First-principles data

CuSO4·H2O (P-1); r2SCAN+U+rVV10; 3d-projected electron count per Cu site in the occupied bands 9.2; occupied Cu 3d band center relative to the valence band maximum -3.05 eV; 1s-projected electron count per H site in the occupied bands 0.4; occupied H 1s band center relative to the valence band maximum -7.23 eV; 3p-projected electron count per S site in the occupied bands 1.2; occupied S 3p band center relative to the valence band maximum -6.27 eV